Crystal; Symmetry; Method; Calculated band gap [eV]
tetragonal KNbN2; I-42d, tetragonal; HSE; 3.18
trigonal Sc3Mg2In; P-3m1, trigonal; r²SCAN; 0.00